SnBi2Se4 (R3m, No. 160) | r2SCAN with spin-orbit coupling | r2SCAN VBM valley splitting 25 meV
K2PdBr6 (Fm-3m) | r2SCAN with spin-orbit coupling | r2SCAN VBM valley splitting 0.000 meV
Ga7Ge2Sb9H2 (Amm2, No. 38) | r2SCAN with spin-orbit coupling | r2SCAN VBM valley splitting 0.000 meV